Calculated properties

cubic Ba₂ZrTiO₆ (#225) (element: Ti) was studied in PBEsol, harmonic, where its E_ZPE from PBEsol phonons equals 53.9 meV/atom, its vibrational entropy at 298 K (PBEsol) equals 237 J/(mol K), its vibrational heat capacity at 298 K from PBEsol harmonic phonon calculations equals 207 J/(mol K), its PBEsol titanium phonon band center equals 288 cm^-1 and its Ti RMS thermal displacement per Cartesian direction at 298 K from PBEsol equals 0.064 Å.

rhombohedral SmBN₂ (#166) was studied in PBEsol, harmonic, where its E_ZPE from PBEsol phonons equals 89.7 meV/atom and its vibrational entropy at 298 K (PBEsol) equals 77.2 J/(mol K).

fluorite ThO₂ (element: Th) was studied in PBEsol, harmonic, where its E_ZPE from PBEsol phonons equals 56.4 meV/atom, its vibrational entropy at 298 K (PBEsol) equals 65.7 J/(mol K), its vibrational heat capacity at 298 K from PBEsol harmonic phonon calculations equals 61.2 J/(mol K), its PBEsol thorium phonon band center equals 135 cm^-1 and its Th RMS thermal displacement per Cartesian direction at 298 K from PBEsol equals 0.053 Å. Experiment gives it a standard entropy of 15.59 cal/(mol K) (face-centered cubic, 298 K) and a heat capacity of 61.76 J/(mol K) (298 K).